Simulation summary

| compound | symmetry | functional | result |
|---|---|---|---|
| LaB2 | P6/mmm, no. 191 | GGA-PBE | conventional cell volume 41.19 Å³; number of formula units Z 1 |
| Sr16YSc15O40 | Cm | r²SCAN | volume of the unit cell 2102 Å³; number of atoms in the cell 144 |
| Sc8Si4TeSe3 | R-3m, no. 166 | r2SCAN+SOC | volume of the unit cell (hexagonal axes, 48 atoms) 1023 Å³ |
| WIr4 | I4/m | GGA-PBEsol | cell volume 143.2 Å³; number of formula units Z 2 |